With PBEsol, we obtain for Ag2Na3H5 (C2/m) a lowest optical phonon at the zone centre (negative if imaginary) of -494.0 cm⁻¹, a mean electronic relative permittivity of 4.979 and a long-wavelength refractive index (mean over directions) of 2.231.
With r2SCAN, we obtain for LaSc2ZrO (P4/mmm) a width of hyperbolic range of 0.00 eV and a mean interband ε2 from 800 to 2500 nm of 39.
Calculations on the S_O–Mg_Hf pair in baddeleyite-type hafnium oxide with r2SCAN (remark: Mg_Hf–S_O(+4) may not be converged) yield a transition level above valence band (+4/+2) of 0.53 eV.
Calculations on ordered SrTe0.25Se0.75 (Pmmm) with r2SCANh+SOC yield a calculated band gap of 2.75 eV.
With r2SCAN, we obtain for Mg2ZnN2 (C2/m) (at 300 kelvin) a lattice thermal conductivity of 8.7 W/(m K), an isotopically pure lattice thermal conductivity of 8.9 W/(m K), a lattice thermal conductivity in 100 nm grains of 4.7 W/(m K), a lattice thermal diffusivity of 3.6 mm²/s, an isochoric heat capacity of 2.39 MJ/(m³ K) and a heat capacity weighted anharmonic linewidth percent of frequency of 2.4.
With r2SCAN+U, we obtain for Cu2NiO4 (C2/m) an electron density of states mass of 4.2 m_e, an effective density of conduction states at 300 K of 2.2e+20 per cm³, a distance to the next conduction band of its spin of 0.01 eV, a hole mass of 3.1 m_e, a hole density of states mass of 4.2 m_e and an effective density of valence states at 300 K of 2.2e+20 per cm³.
Calculations on Pb4HgS5 (I4/mmm) with r2SCAN yield a density of 7.592 g/cm³, a mean distance to the nearest neighbour of 2.721 Å, a lattice constant a of 4.221 Å, a lattice constant c of 29.20 Å and a mean distance from the S site to its 6 nearest neighbours of 2.965 Å.
With HSE06 with spin–orbit coupling, we obtain for negative charge carriers (e⁻) in Sr2GeSe2S2 (Ama2) a Seebeck coefficient at 600 K (doping 1e+18 per cm³) of -500 μV/K, a Seebeck coefficient at 600 K (doping 1e+19 per cm³) of -305 μV/K and a Seebeck coefficient at 600 K (doping 1e+20 per cm³) of -131 μV/K.
With r2SCAN, we obtain for KAuGa (Pnma) a shear modulus of 11 GPa and a Young's modulus of 31 GPa.
Calculations on FrRbCu2Te2 (Cm) with r2SCAN+rVV10 yield an electrons per atom (filled shells, Te 5p) of 5.0 and a band centre from the valence band top (filled shells, Te 5p) of -3.14 eV.
Experimentally, V2O3 (R-3c) has a shear modulus of 80.18 GPa (α-Al2O3 type (trigonal), single crystal, 273 K, Hill average, ultrasonic pulse), a Poisson's ratio of 0.294 (α-Al2O3 type (trigonal), single crystal, 298 K, Hill average, ultrasonic pulse), a C11 of 216 GPa (trigonal, single crystal, 293 K, ultrasonic), a C12 of 71.5 GPa (high-temperature metallic phase, 298 K) and a C13 of 150 GPa (high-temperature metallic phase, 273 K). With PBEsol, we obtain for karelianite (vanadium sesquioxide) an isotropic shear modulus of 121 GPa, an isotropic Young's modulus of 314 GPa, an isotropic Poisson's ratio of 0.294, an elastic constant C11 of 367 GPa, an elastic constant C12 of 163 GPa and an elastic constant C13 of 205 GPa.
With r2SCAN with spin–orbit coupling, we obtain for InSiTe (R-3m) (remark: The undoped crystal's own electrons and holes change the coefficient by 10 μV/K or more up to 10¹⁸ per cm³ at 600 K and up to 10¹⁹ at 900 K, and the second set's often at heavier doping and lower temperature too. Those values, of which some even have their sign reversed, hang on the gap, and on giving electrons and holes the same relaxation time. r2SCAN usually makes a gap too narrow. HSE06 gives these bands a gap of 0.78 eV) a undoped Seebeck coefficient (a, 300 K) of -807 μV/K, a undoped Seebeck coefficient (a, 600 K) of -493 μV/K, a undoped Seebeck coefficient (a, 900 K) of -376 μV/K, a undoped Seebeck coefficient (c, 300 K) of 1030 μV/K, a undoped Seebeck coefficient (c, 600 K) of 590 μV/K and a undoped Seebeck coefficient (c, 900 K) of 426 μV/K.